First-principles data

- Al3Zr2 in Fdd2, (010)-oriented surface: r2SCAN+rVV10 work function Φ 3.90 eV
- MnFeGa in P63/mmc, (10-12) surface: r²SCAN work function Φ 4.29 eV
- Mo3S4 in R-3, (01-12) surface, ending in S over S and Mo: r²SCAN work function Φ 5.55 eV
- Fe2Si in P-3m1, (11-20) surface, 3.9 Å film: PBEsol+SOC work function Φ 4.80 eV
- ordered TiTe1.5Se0.5 in Pm, (001)-oriented surface, outermost layer 2 Te, subsurface 2 Ti: r2SCAN+rVV10 work function Φ 5.04 eV
- Al3Pd2U in P6/mmm, (11-21)-oriented surface: r²SCAN work function Φ 4.05 eV
- Ni3PtCo in R3m, (11-20)-oriented surface, d_slab = 5.1 Å: GGA-PBEsol work function Φ 4.78 eV
- CuHf3O in Cmcm, (010)-oriented surface: r²SCAN work function Φ 3.68 eV